DFT results

compound; theory; zero-frequency birefringence at the independent-particle level; static refractive index in the independent-particle approximation
cubic BZO; r²SCAN with independent particles and HSE06's gap, at long wavelengths; 0.000; 2.03